AgBi<sub>2</sub>RhO<sub>6</sub> in R3, no. 146 by r2SCAN meta-GGA => electron mass (in the ab plane) 0.78 m_e, electron mass (along c) 0.88 m_e
YSc2N3 in P-3m1, Sc vacancy by r²SCAN with HSE06 band edges (remark: further charges may be stable) => zero phonon line (electron capture at charge +3) 0.58 eV, relaxation energy (electron capture at charge +3) 0.90 eV, mean phonon energy (electron capture at charge +3) 47 meV, lower bound on the Huang Rhys factor (electron capture at charge +3) 19.0, classical barrier to nonradiative capture (electron capture at charge +3) 0.03 eV